Formula & Symmetry & Method & Remark & Result \\
\hline
monoclinic AgCO$_3$ & C2/m & optB86b-vdW & - & cell volume V (Z = 4) 252.6 Å³ \\
tetragonal MoFe$_2$Al & I4/mmm & PBE & - & cell volume V (8 atoms) 101.2 Å³ \\
CsNa7S20 & Pm & HSE06 & - & conventional cell volume 712.3 Å³; number of formula units Z 1; volume per atom 25.44 Å³ \\
CaMnCoP2 & I-4m2 & r²SCAN & - & unit cell volume (Z = 2) 146.2 Å³; volume per atom 14.62 Å³ \\
monoclinic Cs$_3$TlK$_4$S$_4$ & Pm & r²SCAN & - & volume of the conventional unit cell (Z = 1) 409.0 Å³; volume per atom 34.09 Å³ \\
tetragonal Al$_5$Sn$_3$ & P4/mmm & PET-OMAD-S (machine-learned potential) & - & cell volume (Z = 1) 162.6 Å³ \\
AcAlO3 & Pm-3m & HSE06 & - & unit cell volume (Z = 1) 57.05 Å³ \\
orthorhombic NbW$_2$MoSi$_8$ & Cmmm & optB86b-vdW & - & cell volume V (Z = 2) 332.7 Å³ \\
triclinic LaAlO$_3$ & P$\bar{1}$ & r²SCAN & - & cell volume (Z = 4) 287.0 Å³ \\
trigonal BaLa$_{11}$ & P$\bar{3}$m1 & PBEsol & - & conventional cell volume (12 atoms) 420.6 Å³ \\
monoclinic Ag$_2$CuSiS$_2$Se$_2$ & C2 & PET-MAD-S 1.6 (machine-learned potential) & - & cell volume (Z = 2) 345.9 Å³ \\
tetragonal TaSe$_4$ & P4/mcc & SCAN & - & cell volume V 225.6 Å³; number of atoms in the cell 10 \\
rhombohedral LuCu$_4$Be & R3m & r²SCAN & - & volume of the unit cell (hexagonal axes) 235.4 Å³; number of atoms in the cell 18; volume per atom 13.08 Å³ \\
cubic Hf$_3$ZrO & Pm$\bar{3}$m & TPSS & - & unit cell volume (5 atoms) 90.42 Å³; volume per atom 18.08 Å³ \\
La4S3Te3 & R3m & PBE+D3(BJ) & - & unit cell volume (hexagonal axes) 971.2 Å³; number of atoms in the cell 30; volume per atom 32.37 Å³ \\
NiAs-type CrSb & P6$_3$/mmc & SevenNet-l3i5 (machine-learned potential) & - & unit cell volume 81.94 Å³; number of formula units Z 2 \\
cubic LiGa & Fd$\bar{3}$m & PBEsol & doubtful & unit cell volume (16 atoms) 239.2 Å³ \\
Ba2ZrHfO6 & P4/mmm & rSCAN & - & unit cell volume 146.8 Å³; number of formula units Z 1 \\
nitratine (NaNO$_3$) & - & PBE & - & unit cell volume (hexagonal axes) 393.3 Å³; number of atoms in the cell 30 \\
Sn2H2Cl4 & P21/c & HSE06+D3(BJ) & - & cell volume (16 atoms) 398.8 Å³; volume per atom 24.92 Å³ \\
rhombohedral InBiPCl & R3m & PBE+D3(BJ) & - & volume of the unit cell (hexagonal axes, Z = 3) 320.4 Å³ \\
W2V4C5Si & P3m1 & r²SCAN & - & cell volume V (12 atoms) 124.0 Å³ \\
trigonal GaAlNP & P3m1 & LAK & - & unit-cell volume 63.38 Å³; number of atoms in the cell 4 \\
tetragonal In$_4$GaAs$_5$ & I4/m & PBEsol & - & conventional cell volume 436.6 Å³; number of formula units Z 2; volume per atom 21.83 Å³ \\